PBEsol gives MgIrCu2 (P4/mmm) a resistivity at 300 K of 8.7 μΩ cm.

r2SCAN gives RhCu2 (I4/mmm) a resistivity at 300 K of 10.8 μΩ cm.